Calculated properties

When Cs2LiAsS4 in Cmc21 is calculated with r²SCAN+rVV10 shifted to the HSE06 gap, the index of refraction along a at a wavelength of 589 nm is 2.12, the refractive index along the b axis at 589 nm is 2.03 and the index of refraction for c-polarized light (589 nm) is 2.06.
When BaYCuO3 in Cmce is calculated with r²SCAN+rVV10, the magnetic moment per atom is 0.0 μB per atom.
When RbLiMoO₄ (rubidium lithium molybdate) in Cc, monoclinic is calculated with r2SCAN, the elastic stiffness C44 is 14.9 GPa, the elastic stiffness C55 is 16.4 GPa, the elastic stiffness C66 is 12.3 GPa, the elastic stiffness C15 is -4.5 GPa, the elastic stiffness C25 is -1.0 GPa and the elastic stiffness C35 is -4.8 GPa.
When Y3Fe5O12 in Ia-3d is calculated with HSE06+D3, the static εr is 16. In experiments on it, the static permittivity is 15.5 (298 K, at 10 GHz, microwave ferrite substrate).
When InAl₅As₃P₃ in P3m1, trigonal is calculated with r2SCAN, the calculated electronic band gap is 1.0 eV.
We ran BLYP on chromium gallium carbide MAX phase and found that its formation energy from the elements is -0.1 eV/atom.
When Fe5Ga3 in Cmmm is calculated with r²SCAN+DMFT at 600 K with a fixed double counting, the magnetic-ion contribution to the states at the poorer edge of the DMFT gap (0 if there is no gap or a wide band sets it) is 0.00 % and the DMFT lasting moment m averaged over the Fe sites is 1.79 μB.
When (CO₂)₃(Cl₂) in R3̄c, rhombohedral is calculated with HSE06, the calculated electronic band gap is 4.3 eV.
We ran PET-MAD-S 1.6 (machine-learned potential) on a substitutional Sb impurity at the Se site (site 2 of 3) in Ge₄SSe₃ in Pc, monoclinic (1 in 12) (remark: doubtful: it includes the strain energy of another functional's geometry) and found that its ΔE_sub is 1.6 eV.
When CdZn₄Te₅ in I4̄m2, tetragonal is calculated with r²SCAN+rVV10, the B0 is 50 GPa.
When YCuSb₂ in P4/nmm, tetragonal is calculated with r2SCAN, the superconducting transition temperature for μ* = 0.10 is 0.59 K and the superconducting transition temperature for μ* = 0.16 is 0.10 K.
When SrHfO₃(001)/ZnAl₂O₄(110) is calculated with r²SCAN+rVV10 with HSE06 band edges, the valence band offset ΔEv (positive if lower in ZnAl₂O₄) is -0.147 eV and the conduction band offset ΔEc (positive if lower in ZnAl₂O₄) is -0.444 eV.